Calculated properties

r²SCAN predicts that MgPtAl (#194) has a magnetic moment of 0.00 μ_B/atom.
HSE06 predicts that LiTeOF5 (P1) has a computed energy band gap of 4.78 eV.
r²SCAN predicts that NaGdTi2O6 (#36) has a compression modulus of 133 GPa.
r²SCAN+rVV10 predicts that ScPaS4 (C2/m) has a hole DOS mass mdh of 1.4 mₑ, an effective density of states in the valence band at room temperature of 4e+19 cm^-3 and an energy separation ΔE to the next valence band of 0.76 eV.
r²SCAN+rVV10 with HSE06 band edges gives an As-on-S substitution (AsS) in Cs2Ba3Cu2Sb2S10 (#12) (Wyckoff position 8j (0.06, 0.14, 0.74), chemical potential limit giving the lowest defect formation energy) (remark: further charges may be stable) a formation energy (EF = Eg/2) of 1.08 eV.
r²SCAN with HSE06 band edges predicts that N on O's site in La4Zr3O12 (P1) (site 1a at 0.66 0.49 0.18) has a ZPL energy for electron capture by the 0 charge state of 3.52 eV, a dFC (electron capture, initial charge state 0) of 1.27 eV, an avg. phonon energy (e⁻ capture at q = 0) of 51 meV, a lower-bound estimate of the Huang–Rhys parameter S for electron trapping in charge state 0 of 25.1 and a free-to-bound emission peak (radiative electron capture, initial q = 0) of 2.25 eV.
PBEsol+SOC predicts that Co4Ni4N (I4/mmm) has a computed energy band gap of 0.00 eV.
r²SCAN gives Mg4Rh (#87) a bulk resistivity times mean free path along the axis where the product is largest of 21.6 ×10⁻¹⁶ Ω m².
r²SCAN predicts that FeB-type TiSi (remark: may be too low, without LO-TO splitting) has a highest lattice vibrational frequency of 466 cm-1.
r²SCAN+rVV10 predicts that K2NaIBr6 (#2) has an E_hull of 66 meV/atom, a cohesive energy (E_coh) of 2.46 eV/atom, a ρ_calc of 3.61 g/cc and an energy of formation including the spin-orbit interaction of -1.128 eV/atom.
r²SCAN + spin-orbit coupling gives mobile electrons in Zr2Ni2GaBi (#122) (remark: The undoped crystal's own electrons and holes change the coefficient by 10 μV/K or more up to 10¹⁸ per cm³ at 600 K and up to 10¹⁹ at 900 K, and the second set's often at heavier doping and lower temperature too. Those values hang on the gap, and on giving electrons and holes the same relaxation time. HSE06 gives these bands a gap of 0.60 eV) a Seebeck coefficient at 900 K and a carrier concentration of 1e+18 cm⁻³ of -219 uV/K, a Seebeck coefficient at 900 K and a carrier concentration of 1e+19 cm⁻³ of -331 uV/K, a Seebeck coefficient at 900 K and a carrier concentration of 1e+20 cm⁻³ of -311 uV/K and a Seebeck coefficient at 900 K and a carrier concentration of 1e+21 cm⁻³ of -137 uV/K.
r²SCAN gives Na2S (Pnma) a static dielectric constant of 9.8. As measured, Na2S (Fm-3m) has a static permittivity of 5.
r²SCAN predicts that Tl2NpO4 (I4/mmm) has an E_hull of 0.0 meV/atom, a cohesive energy (E_coh) of 4.97 eV/atom, a ρ_calc of 9.04 g/cc and an energy of formation including the spin-orbit interaction of -2.109 eV/atom.
r²SCAN + spin-orbit coupling gives electrons in PbTe (P63/mmc) (remark: The undoped crystal's own electrons and holes change the coefficient by 10 μV/K or more up to 10¹⁹ per cm³ at 300 K, up to 10²⁰ at 600 K and up to 10²⁰ at 900 K, and the second set's often at heavier doping and lower temperature too. Those values, of which some even have their sign reversed, hang on the overlap, and on giving electrons and holes the same relaxation time. r2SCAN can close a real gap. HSE06 gives these bands no gap) a maximum S²σ/τ at 600 K of 18 ×10¹⁰ W/(m K² s) and a maximum S²σ/τ at 900 K of 40 ×10¹⁰ W/(m K² s).
vdW-DF gives SrMg2N2 (#164) a computed smallest valence-to-conduction band gap at the same k-point of 1.625 eV.
r²SCAN+U gives a (1 0 0) slab of Sr2NiTeO6 (#225) (a half layer of Sr2O2 termination above NiTeO4, Sr2O2 and NiTeO4, from the bulk band edges) a surface ionization potential (IP) of 4.39 eV.